| compound | symmetry | functional | result |
|---|---|---|---|
| YZnAsO | No. 166 | r²SCAN+rVV10 | unit cell volume (hexagonal axes) 413.0 Å³; number of atoms in the cell 24 |
| ordered CdS0.5Se0.5 | No. 122 | DFT-PBEsol | unit cell volume 421.5 Å³; number of atoms in the cell 16 |
| TaMo2TcS8 | No. 63 | HSE06+D3 | unit cell volume (Z = 4) 809.3 Å³; volume per atom 16.86 Å³ |
| potassium trichloronickelate(II) | No. 194 | r²SCAN+U+rVV10 | unit cell volume 232.6 Å³; number of formula units Z 2 |
| ordered Zr0.5Ti0.5V5 | No. 12 | DFT-PBEsol | unit cell volume (24 atoms) 334.9 Å³ |
| Na2YKI5Br | No. 1 | DFT-HSE06 | unit cell volume (10 atoms) 423.4 Å³ |
| cubic spinel zinc orthogermanate | No. 227 | DFT-r2SCAN | unit cell volume (56 atoms) 577.9 Å³ |
| C40 niobium disilicide | - | DFT-r2SCAN | unit cell volume (Z = 3) 131.0 Å³ |
| Ca2MnI6 | P-31m | rVV10 | unit cell volume (9 atoms) 342.0 Å³ |
| LiMgF3 | No. 161 | DFT-r2SCAN | unit cell volume (hexagonal axes, 30 atoms) 295.8 Å³; volume per atom 9.860 Å³ |
| HfZrW2C4 | No. 12 | DFT-PBEsol | unit cell volume 178.7 Å³; number of formula units Z 2 |
| Fe7Co9 | No. 139 | DFT-r2SCAN | unit cell volume 353.4 Å³; number of atoms in the cell 32 |
| zinc pyroarsenate | No. 15 | DFT-r2SCAN | unit cell volume (44 atoms) 544.3 Å³; volume per atom 12.37 Å³ |
| LuZr4 | No. 87 | DFT-r2SCAN | unit cell volume (10 atoms) 241.6 Å³ |
| NiCu2 | Fm-3m | DFT-r2SCAN | unit cell volume 158.4 Å³; number of atoms in the cell 12 |
| VCo | Pm-3m | DFT-HSE06 | unit cell volume 24.56 Å³; number of atoms in the cell 2 |
| magnesium aluminium oxide | No. 74 | rigid-ion Morse (force field) | unit cell volume 255.3 Å³; number of atoms in the cell 28; volume per atom 9.117 Å³ |
| molybdomenite (lead(II) selenite) | - | SevenNet-l3i5 (machine-learned potential) | unit cell volume 170.9 Å³; number of formula units Z 2 |
| TaCrN2 | P-6 | DFT-PBE | unit cell volume 123.9 Å³; number of formula units Z 3 |
| rock-salt lithium chloride | - | DFT-PBE | unit cell volume (Z = 4) 136.5 Å³; volume per atom 17.07 Å³ |
| RbAgCl2 | No. 123 | PET-OMAD-S (machine-learned potential) | unit cell volume 108.7 Å³; number of atoms in the cell 4 |
| Ti4AlSn | No. 187 | SevenNet-0 (machine-learned potential) | unit cell volume 105.4 Å³; number of formula units Z 1 |
| h-scandium(III) nitride | No. 194 | DFT (LDA) | unit cell volume (4 atoms) 50.96 Å³ |
| Ag2BeSnS4 | No. 121 | DFT-HSE06 | unit cell volume (16 atoms) 339.2 Å³ |